orthorhombic HoMoB4 [Pbam] | r2SCAN | bulk modulus divided by modulus of rigidity 1.11 | longitudinal elastic wave velocity (vl) 7.85 km s⁻¹ | shear wave velocity 5.02 km s⁻¹ | average acoustic velocity 5.51 km s⁻¹ | Debye temperature 750 K | minimum lattice thermal conductivity κ_min 2.1 W/m·K
monoclinic SrLaBi2S6 [P2_1/c] | r2SCAN+rVV10 | bulk modulus divided by modulus of rigidity 2.05 | longitudinal elastic wave velocity (vl) 3.96 km s⁻¹ | shear wave velocity 2.15 km s⁻¹ | average acoustic velocity 2.40 km s⁻¹ | Debye temperature 245 K | minimum lattice thermal conductivity κ_min 0.54 W/m·K
tetragonal AgAu14Al [P4/mmm] | r2SCAN (remark: metallic, and in good metals electrons carry most of the heat) | bulk modulus divided by modulus of rigidity 9.14 | longitudinal elastic wave velocity (vl) 3.16 km s⁻¹ | shear wave velocity 0.98 km s⁻¹ | average acoustic velocity 1.11 km s⁻¹ | Debye temperature 128 K | minimum lattice thermal conductivity κ_min 0.42 W/m·K
orthorhombic MgFeTi4O10 [Amm2] | r2SCAN+U | bulk modulus divided by modulus of rigidity 2.50 | longitudinal elastic wave velocity (vl) 8.44 km s⁻¹ | shear wave velocity 4.31 km s⁻¹ | average acoustic velocity 4.83 km s⁻¹ | Debye temperature 636 K | minimum lattice thermal conductivity κ_min 1.9 W/m·K
tetragonal La2MgRh4Sb3 [P-4m2] | r2SCAN (remark: metallic, and in good metals electrons carry most of the heat) | bulk modulus divided by modulus of rigidity 3.64 | longitudinal elastic wave velocity (vl) 4.38 km s⁻¹ | shear wave velocity 1.97 km s⁻¹ | average acoustic velocity 2.22 km s⁻¹ | Debye temperature 238 K | minimum lattice thermal conductivity κ_min 0.60 W/m·K
tetragonal Y2ZnIn [P4/mmm] | r2SCAN (remark: metallic, and in good metals electrons carry most of the heat) | bulk modulus divided by modulus of rigidity 1.69 | longitudinal elastic wave velocity (vl) 4.36 km s⁻¹ | shear wave velocity 2.51 km s⁻¹ | average acoustic velocity 2.78 km s⁻¹ | Debye temperature 285 K | minimum lattice thermal conductivity κ_min 0.62 W/m·K
ScAlIrO6 [P-31c] | r2SCAN | bulk modulus divided by modulus of rigidity 1.99 | longitudinal elastic wave velocity (vl) 7.09 km s⁻¹ | shear wave velocity 3.89 km s⁻¹ | average acoustic velocity 4.33 km s⁻¹ | Debye temperature 586 K | minimum lattice thermal conductivity κ_min 1.7 W/m·K
triclinic Na3LiTeO5 [P-1] | r2SCAN | bulk modulus divided by modulus of rigidity 1.50 | longitudinal elastic wave velocity (vl) 5.52 km s⁻¹ | shear wave velocity 3.28 km s⁻¹ | average acoustic velocity 3.63 km s⁻¹ | Debye temperature 476 K | minimum lattice thermal conductivity κ_min 1.3 W/m·K
Zr2VIr3 [P63/mmc] | r2SCAN (remark: metallic, and in good metals electrons carry most of the heat) | bulk modulus divided by modulus of rigidity 2.27 | longitudinal elastic wave velocity (vl) 5.29 km s⁻¹ | shear wave velocity 2.79 km s⁻¹ | average acoustic velocity 3.11 km s⁻¹ | Debye temperature 364 K | minimum lattice thermal conductivity κ_min 0.93 W/m·K
LaSc2Au3 [P4/mmm] | r2SCAN (remark: metallic, and in good metals electrons carry most of the heat) | bulk modulus divided by modulus of rigidity 3.16 | longitudinal elastic wave velocity (vl) 3.63 km s⁻¹ | shear wave velocity 1.71 km s⁻¹ | average acoustic velocity 1.93 km s⁻¹ | Debye temperature 206 K | minimum lattice thermal conductivity κ_min 0.51 W/m·K
trigonal Ca9Ge3N2 [P-3m1] | r2SCAN (remark: metallic, and in good metals electrons carry most of the heat) | bulk modulus divided by modulus of rigidity 1.50 | longitudinal elastic wave velocity (vl) 5.38 km s⁻¹ | shear wave velocity 3.20 km s⁻¹ | average acoustic velocity 3.54 km s⁻¹ | Debye temperature 366 K | minimum lattice thermal conductivity κ_min 0.79 W/m·K
monoclinic Sr3LaPt2 [C2/m] | r2SCAN (remark: metallic, and in good metals electrons carry most of the heat) | bulk modulus divided by modulus of rigidity 2.11 | longitudinal elastic wave velocity (vl) 2.72 km s⁻¹ | shear wave velocity 1.46 km s⁻¹ | average acoustic velocity 1.63 km s⁻¹ | Debye temperature 147 K | minimum lattice thermal conductivity κ_min 0.29 W/m·K